r2SCAN gives CaNa2O4Zr (P1, no. 1) a density of 3.92 g cm⁻³, a ΔE vs. competing phases of 61 meV atom⁻¹ and a cohesive energy of 5.51 eV per atom.
r2SCAN predicts that Cu2LiS2 (I4/mmm, no. 139) has a density of 3.99 g cm⁻³, a cohesive energy of 3.56 eV per atom and a DOS at EF of 0.616 per eV per atom.